- trigonal lithium iridium selenide LiIrSe2 (space group P-3m1): GGA-PBEsol lowest ω_opt(Γ) (< 0 if imaginary) 185.6 cm-1
- triclinic NaCo(CO3)(SO4) (space group P1): r2SCAN+U me* (13° from a*) 30 mₑ